crystal; symmetry; method; rigidity modulus [GPa]; elastic modulus (E) [GPa]; Poisson's ratio ν; theoretical density [g/cc]; hydrostatic bulk modulus [GPa]; universal anisotropy factor AU
LiNH2SO3; Pca21; r²SCAN; 14.0; 32.1; 0.15; 2.02; 15.1; 0.81